Computed values

PBEsol run on ceria (cerium(IV) oxide) (space group Fm-3m, no. 225) finished: hole mass (harmonic mean over directions) = 1.348 m_e
PBE+U run on Mg2TiSiO6 (space group R3) (remark: doubtful) finished: hole mass (harmonic mean over directions) = 1.711 m_e
mBJ run on zinc(II) selenide, under 0.5 GPa pressure finished: hole mass (harmonic mean over directions) = 0.396 m_e; vs measured: ZnSe (zincblende, F-43m) at ambient pressure: hole mass 0.6 m_e
PBE run on CsRbZrCl6 (space group F-43m, no. 216), ε = +1.6% along [110], all other strain components zero (remark: doubtful) finished: hole mass (harmonic mean over directions) = 2.227 m_e
r2SCAN run on aluminum arsenide, +0.8% biaxial strain parallel to (111) finished: hole mass (harmonic mean over directions) = 0.264 m_e, energy relative to the unstrained cell = 1.557 meV/atom, mean in-plane stress, positive in tension = 1.355 GPa
r2SCAN+rVV10 run on half-Heusler lithium zinc arsenide (space group F-43m, no. 216) finished: hole mass (harmonic mean over directions) = 0.166 m_e
r2SCAN run on KS3Br (space group R3m, no. 160) finished: hole mass (harmonic mean over directions) = 2.973 m_e
PBEsol run on zinc-blende InP (space group F-43m) finished: hole mass (harmonic mean over directions) = 0.110 m_e, shear modulus (Hill average) = 32.03 GPa, Young's modulus (Hill average) = 82.81 GPa, elastic constant C11 = 94.34 GPa, elastic constant C12 = 52.62 GPa; vs measured: hole mass 0.4 m_e (298 K), shear modulus 33 GPa, Young's modulus 93.8 GPa (zincblende, isotropic polycrystal average), C11 101 GPa, C12 57.6 GPa (single crystal, 298 K)